Computed values

At the r²SCAN level, Ga4GeS4 [No. 205] shows a mean Ga Bader volume of 14.7 Å³, a mean Ge Bader volume of 25.2 Å³ and a mean S Bader volume of 26.8 Å³.
According to r²SCAN, the Ti-Ru-Rh compound Ti3RuRh2 [No. 123] has an unscreened Drude plasma frequency ħω_p of 4.70 eV, a smallest eigenvalue of the unscreened plasma frequency tensor of 3.44 eV, an energy of the lowest plasmon mode of 10.89 eV, a solar energy absorption of an opaque layer of 44 %, a T_lum (film thickness 10 nm) of 22 % and a spectral extent of optical hyperbolicity of 0.00 eV.
At the r²SCAN level, the hafnium copper aluminum nitride Hf4CuAlN2 [No. 187] shows an E_form of -1.0 eV/atom.
According to the study of a defect (r²SCAN, along one configuration coordinate), Zn on Ga's site in CuCdGaS3 [Cm] has a FWHM of the defect emission band at 300 K of 0.14 eV.